{"compound": "lanthanum yttrium copper oxide LaYCu₂O₄", "space_group": "P3̄m1", "method": "r2SCAN", "Cu–O nearest-neighbor distance [Å]": 1.80, "Y–O nearest-neighbor distance [Å]": 2.33, "La–O nearest-neighbor distance [Å]": 2.40}
{"compound": "intermetallic TiFe₂Ni", "space_group": "P4/mmm", "method": "r2SCAN", "smallest iron–iron separation d_min [Å]": 2.53, "Ti–Ni nearest-neighbor distance [Å]": 2.53}
{"compound": "intermetallic Mg₃Sn₄", "space_group": "R3̄m", "method": "r2SCAN", "Mg–Sn nearest-neighbor distance [Å]": 2.98}
{"compound": "lithium lanthanum molybdenum oxide LiLa₂MoO₆", "space_group": "P2₁/c", "method": "r2SCAN+U", "Mo–O nearest-neighbor distance [Å]": 1.92, "Li–O nearest-neighbor distance [Å]": 2.12, "La–O nearest-neighbor distance [Å]": 2.39}